First-principles data

[Boltzmann equation in r²SCAN] BeAl2O4 (Fd-3m), temperature: 300: directionally averaged lattice thermal conductivity κ_L at 300 K from the r2SCAN phonon BTE = 35.06 W m⁻¹ K⁻¹, smallest principal value of the lattice thermal conductivity tensor at 300 K calculated with the r²SCAN functional = 35.1 W m⁻¹ K⁻¹, ratio of κ_L in the most conductive direction to that in the least conductive at 300 K (Boltzmann transport, r²SCAN) = 1.00, mean fractional phonon linewidth at T = 300 K from r²SCAN Boltzmann transport calculations = 0.54 %, off-diagonal share of the lattice thermal conductivity at 300 K from r2SCAN Boltzmann transport = 2.57 % [experimental value: BeAl2O4 (alexandrite, Pnma): thermal conductivity = 0.23 W/(cm K) (300 K)]